Calculated properties

We ran r2SCAN on ScTi2Ga4 (space group I4/mmm) and found that its logarithmic volume derivative of the magnetic moment is 1.27 and its bulk modulus of elasticity is 107 GPa.
When tetragonal Ba1 La2 Mn2 O7 (space group No. 139) is calculated with r²SCAN+U, the logarithmic volume derivative of the magnetic moment is 0.31 and the bulk modulus of elasticity is 153 GPa.
We ran r2SCAN on tetragonal Al1 Co2 Sc3 (space group No. 123) and found that its logarithmic volume derivative of the magnetic moment is 1.33 and its bulk modulus of elasticity is 91.9 GPa.
We ran r2SCAN on orthorhombic La1 Ni4 Pt1 (space group No. 65) and found that its logarithmic volume derivative of the magnetic moment is 1.62 and its bulk modulus of elasticity is 156 GPa.
We ran r2SCAN on monoclinic C1 Cr1 Fe1 Sc2 Si2 (space group No. 8) and found that its logarithmic volume derivative of the magnetic moment is 2.09 and its bulk modulus of elasticity is 138 GPa.